trigonal Ta4V6PbSi (P-3m1) was studied in PET-OMat-S (machine-learned potential), where its unit-cell volume (12 atoms) equals 188.1 Å³.
Within revTPSS, hexagonal Pd3Sn (P63/mmc) is found to have a volume of the unit cell (8 atoms) of 125.2 Å³.
Within DFT-HSE06, tetragonal Zn4PS2I (I-4) is found to have a volume of the conventional unit cell of 362.1 Å³ and a number of formula units Z of 2.
Al2NP (P-6m2) was studied in DFT (LDA), where its unit cell volume (Z = 1) equals 63.14 Å³.
orthorhombic Pd3Fe (Pmmn) was studied in MACE-MPA-0 (machine-learned potential), where its conventional cell volume (8 atoms) equals 118.2 Å³ and its volume per atom equals 14.77 Å³.
Within DFT-PBE, ZnSnPAs (Pmm2) is found to have a unit cell volume (4 atoms) of 98.54 Å³.
Within DFT-r2SCAN, NaBaTaReO6 (F-43m) is found to have a unit cell volume (40 atoms) of 510.4 Å³ and a volume per atom of 12.76 Å³.
Within HSE06+D3, SiI4 (Pa-3) is found to have a unit cell volume (Z = 8) of 1575 Å³.
tetragonal LaTiO2S (P4/mmm) was studied in PET-OMat-S (machine-learned potential), where its conventional cell volume equals 76.88 Å³ and its number of formula units Z equals 1.
Within r2SCAN+D3, orthorhombic Pd(IO3)2 (Pbca) is found to have a conventional cell volume of 527.0 Å³ and a number of formula units Z of 4.
Within DFT-PBEsol, monoclinic Pt2Ni2GeSi (Cm) is found to have a cell volume (24 atoms) of 337.7 Å³.
cubic Zn4TeSe3 (Pm-3m) was studied in DFT-r2SCAN, where its conventional cell volume equals 160.3 Å³ and its number of formula units Z equals 1.